DFT results

formula	symmetry	theory	polar double-well depth (upper bound) [meV per atom]	energy difference ΔE (non-polar reference minus polar structure) [meV per atom]
SnGe$_{3}$Te$_{4}$	Pmn2$_{1}$	r²SCAN+rVV10	10.5	10.5